Calculated properties

- monoclinic Rb₂SnH₄ (space group P2₁/m, No. 11): DFT-r2SCAN unit cell volume 317.9 Å³, number of atoms in the cell 14